Q: What does r²SCAN+rVV10 give for InZnAgSe3 in Cm, No. 8 (300 K)?
A: The third-order anharmonic force in classically sampled thermal configurations as a percent of the harmonic force is 23, the percentage share of four-phonon interactions in the scattering of heat-conducting phonons is 38 and the coherence contribution to lattice thermal conductivity in percent is 8.

Q: What does PBEsol give for the point defect Li_Pb (site 2 of 2) in CdPb3Te4 in Cmmm, No. 65 (1/12 substitution)?
A: The substitution energy is -0.34 eV.

Task: estimate the r²SCAN+rVV10 result for C16H19NO3S in P1, No. 1.
Answer: formation energy -0.20 eV atom⁻¹

Task: estimate the r2SCAN result for Ni4Sb in I4/m.
Answer: total DOS at the Fermi energy calculated with SOC 0.80 per eV per atom

Task: estimate the r²SCAN+U result for V2CaO4 in P2_1/c, No. 14.
Answer: formation energy -2.81 eV atom⁻¹

Q: What does r²SCAN with HSE06 band edges give for Zr on Y's site in Y5ScN6 in C2/m (site 4g at 0 0.34 0, in the growth that favours it most) (remark: Its formation energy is below zero at every Fermi level, so either the crystal takes up this defect in bulk, or a competing phase that would limit it isn't listed)?
A: The defect formation energy at mid-gap is -0.84 eV.

Q: What does r2SCAN give for Au3InSb2 in I4/mmm?
A: The formation energy is -0.10 eV atom⁻¹.

Q: What does r²SCAN+rVV10 give for Lu2SrS4 in Pnma, No. 62?
A: The volume is 23.3 Å^3/atom.